Formula; Symmetry; Method; Remark; Result
O6Sr2TaV; I4/m; r²SCAN+U; -; net magnetic moment 0.00 μB/formula unit
CuGeLa; P-6m2; r²SCAN; -; total spin moment 0.00 μB/formula unit
Al3CuTi2; R-3m; r²SCAN; -; magnetic moment per formula unit 1.86 μB
CoGe2O8Y2; P1; r²SCAN; -; net moment 0.00 μB/formula unit
O4TiV; P2_1/c; revPBE; other calculations of this phase find no net moment; total spin moment 1.00 μB per formula unit
barium bromide chloride (BaBrCl); P4/nmm; r²SCAN; -; magnetic moment 0.00 μB/formula unit
NpNi2Ge2; I4/mmm; HLE17; -; net magnetic moment 0.00 μB/formula unit
Al2V4O13; C2; GGA-PBE; -; net magnetic moment 0.00 μB/formula unit
BaMnSb2; I4/mmm; GGA-PBEsol; not the ground state; net magnetic moment 3.60 μB per formula unit
MgPt2U; Fm-3m; r²SCAN; -; magnetic moment 0.00 μB per formula unit
Ca2(OH)4·3H2O; C2; r²SCAN; -; total magnetization per formula unit 0.00 Bohr magnetons
Li2S9Zr7; P-6m2; r²SCAN; the magnetic order is undecided; net magnetic moment 1.47 μB per formula unit
α-LiGaO2; R-3m; r²SCANh; -; magnetic moment 0.00 μB/formula unit
Al3Hf2Mn; R-3m; r²SCAN; -; magnetic moment 2.5 μB per formula unit
Mg5MnPt6; Immm; GGA-PBEsol; other calculations of this phase find no net moment; magnetic moment 4.34 μB/formula unit
Fe2Si2Th; I4/mmm; GGA-PBEsol; -; magnetic moment 0.00 μB per formula unit